First-principles data

Compound; Symmetry; Theory; Result
BeZn3Te4; P-4m2, #115; SevenNet-0 (machine-learned potential); "cell volume 222.3 Å³; number of atoms in the cell 8"
Cd3HgSTe3; R3m, #160; PET-OMat-S+D3(BJ) (machine-learned potential); "unit-cell volume (hexagonal axes) 770.6 Å³; number of formula units Z 3"
Hg8SeTe7; Pmm2, #25; MACE-MPA-0 (machine-learned potential); "unit-cell volume 581.0 Å³; number of atoms in the cell 16"
MnCoIrSn; Pmmm, #47; MACE-MPA-0 (machine-learned potential); "volume of the conventional unit cell 58.71 Å³; number of formula units Z 1; volume per atom 14.68 Å³"
CsCl-type LaCd; Pm-3m, #221; vdW-DF; "cell volume V (Z = 1) 62.76 Å³; volume per atom 31.38 Å³"
V2TiO5; Cmcm, #63; DFT-r2SCAN; "unit cell volume (Z = 4) 363.1 Å³; volume per atom 11.35 Å³"
LaCoH6; R-3m, #166; DFT-r2SCAN; "cell volume V (hexagonal axes) 211.9 Å³; number of formula units Z 3; volume per atom 8.830 Å³"
Mg3B6C8; P21, #4; DFT-r2SCAN; "unit-cell volume (Z = 2) 326.4 Å³; volume per atom 9.600 Å³"
Hf2RuAu; Fm-3m, #225; DFT-r2SCAN; "unit-cell volume 291.0 Å³; number of formula units Z 4"
wurtzite CdTe; -; rev-vdW-DF2; "volume of the conventional unit cell 144.9 Å³; number of formula units Z 2"
B2 HfNi; Pm-3m, #221; PET-OMat-S (machine-learned potential); volume of the unit cell (Z = 1) 31.99 Å³
NbPt2Al5; Fmmm, #69; DFT-PBEsol; unit-cell volume (Z = 4) 485.9 Å³